DFT results

formula	symmetry	theory	result
Ta$_2$Ni$_2$Ir	P4/mbm	r²SCAN	magnitude of C$_Q$(Ta) 386 MHz; electric field gradient (EFG) V$_{zz}$ at nickel nuclei 7.73 ×10²¹ V/m²; (V$_{xx}$ − V$_{yy}$)/V$_{zz}$ at the Ni site 0.18
ordered Hf$_{0.5}$Ti$_{0.5}$Ni	R-3m	r²SCAN	magnitude of C$_Q$(Ti) 45.2 MHz; highest Ti NQR frequency 9.68 MHz; electric field gradient (EFG) V$_{zz}$ at nickel nuclei 1.79 ×10²¹ V/m²; (V$_{xx}$ − V$_{yy}$)/V$_{zz}$ at the Ni site 0.00; magnitude of C$_Q$(Ni) 7.01 MHz; highest Ni NQR frequency 3.51 MHz
manganese tetrathiomolybdate	Cmm2	r2SCAN+rVV10	magnitude of C$_Q$(Mo) 5.08 MHz; highest Mo NQR frequency 1.49 MHz
NaMgAs	P4/nmm	r²SCAN	magnitude of C$_Q$(Mg) 1.71 MHz; highest Mg NQR frequency 0.514 MHz; electric field gradient (EFG) V$_{zz}$ at arsenic nuclei 0.66 ×10²¹ V/m²; (V$_{xx}$ − V$_{yy}$)/V$_{zz}$ at the As site 0.00; magnitude of C$_Q$(As) 4.93 MHz; highest As NQR frequency 2.46 MHz
SrPtAl	Pnma	r²SCAN	magnitude of C$_Q$(Al) 5.25 MHz; highest Al NQR frequency 1.48 MHz
CaCoP	P4/nmm	r2SCAN+rVV10	magnitude of C$_Q$(Co) 15.9 MHz; highest Co NQR frequency 3.41 MHz; electric field gradient (EFG) V$_{zz}$ at phosphorus nuclei 1.20 ×10²¹ V/m²; (V$_{xx}$ − V$_{yy}$)/V$_{zz}$ at the P site 0.00
TiTaN	P3m1	r²SCAN	magnitude of C$_Q$(Ta) 338 MHz; highest Ta NQR frequency 72.5 MHz; electric field gradient (EFG) V$_{zz}$ at nitrogen nuclei -0.19 ×10²¹ V/m²; (V$_{xx}$ − V$_{yy}$)/V$_{zz}$ at the N site 0.00; magnitude of C$_Q$(N) 0.093 MHz; highest N NQR frequency 0.070 MHz
CuMnSn$_2$Te$_5$	Cmc2$_1$	r2SCAN+rVV10	magnitude of C$_Q$(Mn) 12.6 MHz; highest Mn NQR frequency 3.77 MHz
KThO(AsO4)	C2/c	r²SCAN	magnitude of C$_Q$(Th) 3985 MHz; highest Th NQR frequency 1087 MHz; electric field gradient (EFG) V$_{zz}$ at arsenic nuclei -1.24 ×10²¹ V/m²; (V$_{xx}$ − V$_{yy}$)/V$_{zz}$ at the As site 0.43; magnitude of C$_Q$(As) 9.35 MHz; highest As NQR frequency 4.81 MHz
stannite-type Cu$_2$CoGeSe$_4$	-	r²SCAN	magnitude of C$_Q$(Co) 32.4 MHz; highest Co NQR frequency 6.94 MHz; electric field gradient (EFG) V$_{zz}$ at germanium nuclei 0.77 ×10²¹ V/m²; (V$_{xx}$ − V$_{yy}$)/V$_{zz}$ at the Ge site 0.06; magnitude of C$_Q$(Ge) 3.63 MHz; highest Ge NQR frequency 0.605 MHz
ScTlGeBr₆	P312, #149	r2SCAN+rVV10	magnitude of C$_Q$(Br) 112 MHz; highest Br NQR frequency 56.9 MHz
KSrUCl$_6$	P-31c	r2SCAN+U	magnitude of C$_Q$(Sr) 16.3 MHz; highest Sr NQR frequency 2.71 MHz; electric field gradient (EFG) V$_{zz}$ at chlorine nuclei -3.14 ×10²¹ V/m²; (V$_{xx}$ − V$_{yy}$)/V$_{zz}$ at the Cl site 0.61; magnitude of C$_Q$(Cl) 6.20 MHz; highest Cl NQR frequency 3.28 MHz